First-principles data

Task: estimate the r2SCAN shifted to the HSE06 gap result for La2(CN2)3 [R-3c].
Answer: n(0) 1.86, high-frequency dielectric constant 3.46, refractive index at 589 nm 1.91, Δn (long-wavelength limit) 0.492, Δn(589 nm) 0.550 and Abbe number 22

Q: What does r2SCAN+rVV10 give for the (31-1) face of Nd5Te7 [C2/m]?
A: The specific surface energy is 0.55 J/m2.

Task: estimate the r2SCAN+rVV10 result for amorphous Si0.42Al0.34Mg0.24O1.59 (remark: a learned potential made the glass).
Answer: phonon heat capacity Cv(100 K) in the harmonic approximation 0.264 J/(g K), phonon heat capacity Cv(150 K) in the harmonic approximation 0.433 J/(g K), phonon heat capacity Cv(200 K) in the harmonic approximation 0.576 J/(g K), phonon heat capacity Cv(250 K) in the harmonic approximation 0.692 J/(g K), phonon heat capacity Cv(300 K) in the harmonic approximation 0.786 J/(g K) and phonon heat capacity Cv(400 K) in the harmonic approximation 0.922 J/(g K)

Task: estimate the DFT-LDA result for the (110) face of SnPb5S6 [P2/m] (3.6 Å film).
Answer: surface electron affinity 3.85 eV